Calculations on TlBa₂ReO₆ (thallium barium rhenium oxide) (R3̄, No. 148) with DFT (r2SCAN) yield a unit cell volume (hexagonal axes, Z = 3) of 508.2 Å³.
With SCAN+rVV10, we obtain for Ba₂RhPd intermetallic (R3m, No. 160) a unit cell volume (hexagonal axes, 12 atoms) of 439.2 Å³ and a volume per atom of 36.60 Å³.
Calculations on BaSrCd2 (R3m) with DFT (PBEsol) yield a unit cell volume (hexagonal axes) of 480.8 Å³ and a number of formula units Z of 3.
Calculations on calcium molybdenum oxide (CaMoO₄) (I4₁/amd, No. 141) with DFT (PBE) yield a unit cell volume of 369.0 Å³ and a number of formula units Z of 4.
Calculations on ordered InSe₀.₅S₀.₅ (P3̄m1, No. 164) with PBE+D3(BJ) yield a unit cell volume of 223.1 Å³ and a number of atoms in the cell of 8.
Calculations on Co₂Pt₂Ni₃Al₇ intermetallic (P4/mmm, No. 123) with DFT (r2SCAN) yield a unit cell volume (14 atoms) of 173.0 Å³ and a volume per atom of 12.36 Å³.
Calculations on HfRuCo4 (F-43m) with DFT (PBEsol) yield a unit cell volume of 295.1 Å³ and a number of atoms in the cell of 24.
Calculations on TaSe5 (Cmcm) with HSE06+D3(BJ) yield a unit cell volume (Z = 4) of 551.9 Å³.
With r²SCAN+SOC, we obtain for YZrP2 (R-3m) a unit cell volume (hexagonal axes) of 245.2 Å³, a number of formula units Z of 3 and a volume per atom of 20.43 Å³.
Calculations on Hg₃Sn intermetallic (C2/m, No. 12) with DFT (PBEsol) yield a unit cell volume (8 atoms) of 193.7 Å³.
Calculations on W₄MoAl intermetallic (P4/mmm, No. 123) with PET-MAD-S 1.6 (machine-learned potential) yield a unit cell volume of 93.71 Å³, a number of atoms in the cell of 6 and a volume per atom of 15.62 Å³.
With DFT (r2SCAN), we obtain for Mn₃₁VN₃₂ (manganese vanadium nitride) (I4/mmm, No. 139) a unit cell volume (128 atoms) of 1174 Å³.
With r²SCAN+rVV10, we obtain for Ba8As5Cl (I-4) a unit cell volume of 972.2 Å³ and a number of formula units Z of 2.
Calculations on LaIrAl₄ intermetallic (Pmma, No. 51) with DFT (r2SCAN) yield a unit cell volume of 230.9 Å³ and a number of atoms in the cell of 12.
Calculations on Nb₃O₂Cl₅ (Pnnm, No. 58) with r²SCAN+rVV10 yield a unit cell volume of 782.0 Å³ and a number of formula units Z of 4.
With DFT (r2SCAN), we obtain for In2Te (Cmcm) a unit cell volume (12 atoms) of 369.1 Å³.
With SCAN, we obtain for In₃P₂As (P3m1, No. 156) a unit cell volume of 158.4 Å³ and a number of atoms in the cell of 6.
Calculations on chalcopyrite magnesium germanium diarsenide with DFT (r2SCAN) yield a unit cell volume (Z = 4) of 394.2 Å³.
With r²SCAN+U, we obtain for Ca15NiIr4O24 (C2) a unit cell volume of 1105 Å³, a number of atoms in the cell of 88 and a volume per atom of 12.56 Å³.
Calculations on omega-phase titanium with HSEsol yield a unit cell volume of 49.38 Å³ and a number of atoms in the cell of 3.
With DFT (r2SCAN), we obtain for BaGeSi (P3m1, No. 156) a unit cell volume (Z = 1) of 80.34 Å³ and a volume per atom of 26.78 Å³.
With DFT (r2SCAN), we obtain for SnGe8Si (Cm) a unit cell volume (20 atoms) of 471.8 Å³ and a volume per atom of 23.59 Å³.
With DFT (r2SCAN), we obtain for rock-salt TmAs (Fm-3m) a unit cell volume of 187.0 Å³ and a number of atoms in the cell of 8.
With DFT (r2SCAN), we obtain for KNbN₂ (potassium niobium nitride) (Fd3̄m, No. 227) a unit cell volume of 690.7 Å³, a number of formula units Z of 8 and a volume per atom of 21.58 Å³.
With PET-OMat-S+D3(BJ) (machine-learned potential), we obtain for cubic mercury(II) telluride (F4̄3m, No. 216) a unit cell volume of 281.5 Å³ and a number of atoms in the cell of 8.
With CHGNet 0.3.0 (machine-learned potential), we obtain for Si3Sn (I4/mmm) a unit cell volume of 152.9 Å³ and a number of formula units Z of 2.
Calculations on Sr₃La₂Sb₄ (strontium lanthanum antimonide) (R3, No. 146) with DFT (r2SCAN) yield a unit cell volume (hexagonal axes) of 2889 Å³ and a number of formula units Z of 9.
Calculations on rock-salt YAs (Fm-3m) with BLYP yield a unit cell volume of 207.1 Å³ and a number of atoms in the cell of 8.
Calculations on CrTiSi₂C₄ (P3m1, No. 156) with DFT (r2SCAN) yield a unit cell volume of 89.93 Å³, a number of formula units Z of 1 and a volume per atom of 11.24 Å³.
With DFT (r2SCAN), we obtain for K₂VAsO₅ (Pma2, No. 28) a unit cell volume of 308.9 Å³ and a number of formula units Z of 2.
Calculations on H₄NF (P6₃mc, No. 186) with r²SCAN+D4 yield a unit cell volume of 120.7 Å³ and a number of atoms in the cell of 12.
With hybrid DFT (HSE06), we obtain for Au₂Zn intermetallic (I4/mmm, No. 139) a unit cell volume (6 atoms) of 98.56 Å³ and a volume per atom of 16.43 Å³.